With optB88-vdW, we obtain for Sc₆WO₁₂ (R3̄) (under an applied pressure of 4.5 GPa) a calculated minimum direct band gap of 3.301 eV. Calculations on Ni₃S (C2/m) with r²SCAN yield a cell volume per atom of 12 Å³/atom. Calculations on Ta7Ir (Pm-3) with HSE yield a cell volume per atom of 18 Å³/atom. Calculations on a neutral Sn vacancy in Si3Ge2Sn (I-4m2) (30-atom cell, from the pure elements) with GGA-PBEsol yield a defect formation enthalpy ΔH_f of 1.2 eV. With r²SCAN, we obtain for Sc₃RhIn₂GaGe₂ (Amm2) a Ge 4s electron count per atom (filled states) of 1.3, an occupied Ge 4s band center relative to the Fermi level of -9.39 eV, a Ge 4p electron count per atom (filled states) of 3.2 and an occupied Ge 4p band center relative to the Fermi level of -3.44 eV. With HISS, we obtain for Zr₂AgAuZn₂ (P6̄m2) a B_0 of 118 GPa. With r²SCAN, we obtain for RbBiSTe (R3m) an arithmetic mean of the Voigt and Reuss shear moduli of 18.28 GPa, a modulus of elasticity (Hill average) of 46.31 GPa, a second-order elastic constant C11 of 60.59 GPa, a second-order elastic constant C12 of 19.23 GPa and a second-order elastic constant C13 of 21.30 GPa. Calculations on Pt₂GeBi₃ (Pm) with r2SCAN+rVV10 yield a bare conduction-electron plasma energy E_p of 4.49 eV, a minimum unscreened ħω_p over polarizations of 3.55 eV, a lowest plasmon frequency of 16.26 eV, a solar energy absorption of an opaque layer of 38 %, a daylight transmittance of a 10 nm film of 15 % and a spectral width of the hyperbolic regime of 0.00 eV. With r2SCAN+rVV10, we obtain for Na4YbSi2Te6 (C2) a heat of formation of -0.9 eV/atom. Calculations on CoMn₃O₈ (R3̄m) with r2SCAN+U+rVV10 yield a root-mean-square displacement of Co along one axis at 0 K of 0.035 Å, a root-mean-square displacement of Mn along one axis at 0 K of 0.036 Å and a root-mean-square displacement of O along one axis at 0 K of 0.051 Å. With r²SCAN, we obtain for Ca2Au3In4 (Pnma) (remark: metallic, and in good metals electrons carry most of the heat) a bulk-to-shear modulus ratio of 3.05, a longitudinal sound velocity of 3.30 km/s, a sound velocity v_T (shear mode) of 1.58 km/s, a Debye-averaged speed of sound of 1.77 km/s, a θ_Debye of 185 K and a glass limit of κ_lat of 0.44 W/(m K). With TPSS, we obtain for L12 MnNi₃ (Pm3̄m) (+1% [110] uniaxial strain) a net magnetization of 1.3 μB per atom. When unstrained MnNi3 (Cu3Au type, Pm-3m) is measured, the saturation moment per atom is 1.1 μB (0 K, ordered). With HSE, we obtain for Nb₃Ru (P4/mmm) a calculated E_gap of 0.0 eV. Calculations on ordered W₀.₂₅Mo₀.₇₅SeS (P3m1) (temp. 600 K) with r2SCAN+rVV10 yield a phononic part of the thermal conductivity of 23 W/(m K), a lattice thermal conductivity κ_pure of isotopically pure material of 25 W/(m K), a phonon thermal conductivity κ_ph in grains of size 100 nm of 14 W/(m K), a lattice thermal diffusivity of 11 mm²/s, a heat capacity at constant volume (C_v) of 2.07 MJ/(m³ K) and an anharmonic phonon line width in % of frequency (heat-capacity-weighted average) of 0.50. With GGA-PBEsol, we obtain for Hf₂VC₂ (R3̄m) a ρλ figure of merit for basal-plane transport of 11.31 10⁻¹⁶ Ω m², a ρλ product along [001] of 15.16 10⁻¹⁶ Ω m², an isotropic Poisson ratio (VRH) of 0.345, a polycrystalline longitudinal sound velocity of 4.780 km/s, a transverse acoustic velocity v_T in polycrystalline form of 2.323 km/s and a Debye temperature (elastic) of 331.2 K. With r2SCAN+rVV10 shifted to the HSE06 gap, we obtain for Cs₂La₂US₆ (C2/m) a calculated offset of the absorption onset above the band gap of 0.78 eV, a direct optical absorption onset E_onset at 10 μm⁻¹ of 4.53 eV, a direct optical absorption coefficient α at λ = 589 nm of 0.00 per μm and an ideal solar cell efficiency for a 0.5 μm thick absorber with direct absorption only of 1.9 %.